{"formula": "cubic rubidium chloride (110)/β-Ag2MoO4(110)", "xc": "r2SCAN+rVV10", "work of separation per unit area [J/m²]": 0.721, "closest atomic contact across the interface [Å]": 2.43, "interface dipole barrier [eV]": -1.01}
{"formula": "rhodium(001)/yttrium fluoride (010)", "xc": "r2SCAN+rVV10", "remark": "this method failed a lab check: a work of adhesion's change between two substrates", "interface separation energy [J/m²]": 0.57, "work of adhesion (limited to the metal's work of cohesion) [J/m²]": 0.57, "contact angle [°]": 145}
{"formula": "cubic lead telluride (110)/tetragonal SmSF(001)", "xc": "r2SCAN+rVV10", "work of separation per unit area [J/m²]": 0.40, "closest atomic contact across the interface [Å]": 3.03, "interface dipole barrier [eV]": -0.27}
{"formula": "cubic yttrium nitride (100)/cubic germanium(111), lattice match 2", "xc": "r2SCAN+rVV10", "work of separation per unit area [J/m²]": 1.25, "closest atomic contact across the interface [Å]": 1.97}
{"formula": "orthorhombic indium phosphate (010)/orthorhombic silver thiophosphate (110)", "xc": "r2SCAN+rVV10", "work of separation per unit area [J/m²]": 0.32, "closest atomic contact across the interface [Å]": 2.46, "interface dipole barrier [eV]": 0.18}
{"formula": "orthorhombic magnesium germanium nitride (010)/cubic silver chloride (110)", "xc": "r2SCAN+rVV10", "work of separation per unit area [J/m²]": 1.12, "closest atomic contact across the interface [Å]": 2.12, "interface dipole barrier [eV]": -0.749}
{"formula": "fcc gold(100)/cubic cesium bromide (110), lattice match 2", "xc": "r2SCAN+rVV10", "remark": "this method failed a lab check: work of separation", "work of separation per unit area [J/m²]": 0.508}
{"formula": "P63/mmc LaSeF(10-10) on R-3m LiRhO2(10-14)", "xc": "r2SCAN+rVV10", "work of separation per unit area [J/m²]": 0.643, "closest atomic contact across the interface [Å]": 1.90, "interface dipole barrier [eV]": 0.0544}